First-principles data

formula	symmetry	method	remark	result
AlTiW2	P4/mmm	AM05	-	cell volume V 61.75 Å³; number of formula units Z 1
hcp Al	-	optB88-vdW	-	cell volume V (2 atoms) 33.91 Å³
Au2InSb	Amm2	PBEsol	-	cell volume V 170.1 Å³; number of formula units Z 2
ordered Sn0.4Si0.6	R3m	BEEF-vdW	-	cell volume V (hexagonal axes) 796.1 Å³; number of atoms in the cell 30
NbP	I41md	AM05	-	cell volume V 124.2 Å³; number of formula units Z 4
BaBiCu	P-6m2	r²SCAN+rVV10	-	cell volume V 90.93 Å³; number of atoms in the cell 3; volume per atom 30.31 Å³
Ga3Pt2	P-3m1	PBEsol	-	cell volume V 81.72 Å³; number of formula units Z 1
Si2TeZr5	I4/mcm	r2SCAN	-	cell volume V 642.6 Å³; number of formula units Z 4; volume per atom 20.08 Å³
AgBiO2	P63/mmc	SevenNet-l3i5 (machine-learned potential)	-	cell volume V (8 atoms) 151.6 Å³
AlAsIn2Sb2	P3m1	PBEsol	-	cell volume V 183.6 Å³; number of atoms in the cell 6
AlLa2Se6Ti	Fm-3m	PBEsol	-	cell volume V 929.8 Å³; number of atoms in the cell 40
GeO8Sn3	Pmmm	rigid-ion Morse (force field)	-	cell volume V 135.8 Å³; number of formula units Z 1
LaRbS2	R-3m	PBEsol	-	cell volume V (hexagonal axes) 356.7 Å³; number of atoms in the cell 12
MnNbO6Y	Cm	r2SCAN	-	cell volume V (Z = 2) 225.0 Å³
Ag3SI	R3	PBEsol	-	cell volume V (hexagonal axes) 332.0 Å³; number of formula units Z 3; volume per atom 22.14 Å³
CaPbTi2O6	Pmm2	SevenNet-l3i5 (machine-learned potential)	doubtful: it relaxed to a cell whose proportions differ from the given one's by over 8%	cell volume V (Z = 1) 136.4 Å³
C6H8ClNO	P21/c	r²SCAN+rVV10	-	cell volume V 645.3 Å³; number of formula units Z 4
CuLaNiZn	R3m	r2SCAN	-	cell volume V (hexagonal axes, Z = 3) 223.7 Å³
NiPd6Tl	P4/mmm	r2SCAN	-	cell volume V 123.0 Å³; number of formula units Z 1; volume per atom 15.37 Å³
YMgSnH	P-6m2	r2SCAN	-	cell volume V (4 atoms) 77.12 Å³
Ge3SiO8	Cmmm	r2SCAN	-	cell volume V 214.5 Å³; number of formula units Z 2
CoH6Sn	R-3	r2SCAN	-	cell volume V (hexagonal axes, Z = 3) 196.2 Å³; volume per atom 8.173 Å³
Sr2PdZnSi6	Cm	revPBE	-	cell volume V (20 atoms) 392.4 Å³
FK3O4	I4/mmm	SevenNet-0 (machine-learned potential)	-	cell volume V (Z = 2) 300.4 Å³
As2CuNi	P-3m1	r2SCAN	-	cell volume V (Z = 1) 60.10 Å³; volume per atom 15.03 Å³
F12In3K2Rb	R-3m	r2SCAN	-	cell volume V (hexagonal axes) 1001 Å³; number of formula units Z 3; volume per atom 18.53 Å³
BiLa2	I4/mmm	MACE-MPA-0 (machine-learned potential)	-	cell volume V (Z = 4) 413.1 Å³
Hg2SeTe	Amm2	MACE-MPA-0 (machine-learned potential)	-	cell volume V 231.6 Å³; number of formula units Z 2
delafossite CoO2Pt	-	PBEsol	-	cell volume V (hexagonal axes, 12 atoms) 121.1 Å³
OSTa	Cmmm	SevenNet-0 (machine-learned potential)	-	cell volume V 184.5 Å³; number of formula units Z 4
MoNb4PSi2	I4/mcm	r2SCAN	-	cell volume V (Z = 4) 492.2 Å³
AsHfNSr	P4/nmm	r2SCAN	-	cell volume V (8 atoms) 176.6 Å³